Compound & Space group & Method & Wavenumber ν̃ of the most intense IR line [1/cm] & Maximum IR mode intensity [km/mol] & sum of IR intensities [km/mol] & ω_LO,max [1/cm] \\
\hline
inverse perovskite Ba3SiO & - & r2SCAN+rVV10 and r2SCAN & 131 & 838 & 4185 & 308 \\
Mn3In2F8 & C2/m & r2SCAN+U+rVV10 and HSE06 & 326 & 867 & 3477 & 441 \\
Sr2NiIrO6 & P1 & r2SCAN+U and PBEsol+U & 612 & 1785 & 9654 & 758 \\
Ga2AlAsTe3 & Cm & r2SCAN+rVV10 and r2SCAN & 317 & 285 & 1513 & 377 \\
apatite pentacalcium fluoride triphosphate & - & r²SCAN & 1034 & 4429 & 12723 & 1128 \\
zirconium tungstate & #164 & r2SCAN+rVV10 and r2SCAN & 769 & 8689 & 13579 & 1017 \\
Cu2S & P43212 & r²SCAN & 297 & 149 & 323 & 326 \\
coulsellite (Na3CaMg3AlF14) & - & r²SCAN & 493 & 756 & 5371 & 669 \\
SrCaCrF7 & Pnma & r2SCAN+U and HSE06 & 491 & 546 & 2794 & 636 \\
MgZn2Ti3O8 & #12 & r2SCAN+U and HSE06 & 298 & 1732 & 14458 & 728 \\
Gd3Y13O24 & #1 & r2SCAN and HSE06 & 356 & 3850 & 33544 & 623 \\
BaSi4O9 & P-6c2 & r²SCAN & 998 & 2399 & 11383 & 1139 \\
BaMgBiF & #129 & r2SCAN+rVV10 and r2SCAN & 218 & 439 & 1206 & 300 \\
Zn3BeO4 & I-42m & r²SCAN & 658 & 1687 & 4768 & 789 \\
Ca2CrVO7 & Cm & r2SCAN+U and HSE06 & 761 & 2768 & 10765 & 991 \\
Cd4SeS3 & Pmn21 & r2SCAN+rVV10 and r2SCAN & 249 & 472 & 2004 & 299 \\
YInV2O8 & #119 & r²SCAN & 780 & 5976 & 12114 & 967 \\
graftonite-type iron(II) orthophosphate & - & r2SCAN+U and HSE06 & 1004 & 1479 & 8864 & 1170 \\
Fe(C4H4N8)(SCN)2·2H2O & #2 & r2SCAN+rVV10 and r2SCAN & 3226 & 4577 & 15613 & 3414 \\
ScAs3O9 & Cc & r²SCAN & 854 & 1173 & 9863 & 1026 \\
Sr2CoMoO6 & #12 & r2SCAN+U and HSE06 & 592 & 1685 & 11691 & 764 \\
Sr4MnRuO8 & Cmmm & r2SCAN+U and HSE06 & 622 & 2127 & 15084 & 752 \\
orthorhombic zinc monoarsenide & - & r²SCAN & 224 & 103 & 395 & 244 \\
CaLaAgTe3 & #11 & r2SCAN+rVV10 and r2SCAN & 164 & 276 & 1297 & 214 \\
Ca2N2Se & #2 & r2SCAN and HSE06 & 368 & 274 & 1788 & 413 \\
K2CdSb(SH)S3 & #2 & r2SCAN+rVV10 and r2SCAN & 306 & 415 & 1904 & 2617 \\
SrCoRuO6 & #149 & r2SCAN+U and HSE06 & 642 & 3281 & 6296 & 709 \\
SrCaZnAs2 & Cmc21 & r2SCAN+rVV10 and r2SCAN & 195 & 405 & 1385 & 263 \\
AgMgNiF6 & #15 & r2SCAN+U and PBEsol+U & 414 & 503 & 2288 & 546 \\